Simulation summary

formula & space group & method & total magnetic moment per atom [μB/atom] \\
\hline
FKO$_4$SZn & C2/c & DFT-r2SCAN & 0.00 \\